1. MoCu (P6_3/mmc): r2SCAN+SOC volume 15.1 Å³ per atom